DFT results

Q: What does r2SCAN meta-GGA give for Pt2FeAl (P4/mmm)?
A: The energy above hull is 25 meV/atom, the cohesive energy is 5.61 eV/atom, the states at Fermi level is 0.34 per eV per atom, the unenhanced Sommerfeld coefficient is 3.24 mJ/(mol K²), the density is 13.94 g/cm³ and the formation energy with spin-orbit coupling is -0.677 eV/atom.

Task: estimate the PET-OMat, harmonic, at constant volume, on a structure that the potential relaxed and DFT didn't result for Yb2MoN4 (Pnma).
Answer: harmonic heat capacity at 298 K by a learned potential 133.7 J/(mol K)

Task: estimate the PBEsol+DMFT result for monoclinic Pd₄PtTe (C2/m).
Answer: electronic heat capacity coefficient γ 10.728 mJ/(mol K²)

Q: What does r2SCAN+rVV10 give for tetragonal Sn₂Sb (I4/mmm)?
A: The energy above hull is 193 meV/atom, the cohesive energy is 3.06 eV/atom, the states at Fermi level is 0.46 per eV per atom, the unenhanced Sommerfeld coefficient is 3.27 mJ/(mol K²), the density is 7.34 g/cm³ and the formation energy with spin-orbit coupling is 0.189 eV/atom.